Crystal  Symmetry  Case  Method  Remark  Energy difference ΔE with respect to the Cm arrangement having 47% dissimilar-atom pairs [meV atom⁻¹]
monoclinic Mg₂Zn₂CdSe₄Te  Cm, no. 8  R3m ordering, 20% unlike pairs  TM  doubtful: it includes the strain energy of another functional's geometry  4.158